Compound	Symmetry	Theory	Result
RbAg<sub>2</sub>ICl<sub>6</sub>	#1	r2SCAN+rVV10	centre of gravity of the occupied Cl 3p states with respect to the top of the valence band -2.61 eV
CuInHfS4	P4122	HSE06 hybrid DFT	calculated minimum direct energy gap 1.51 eV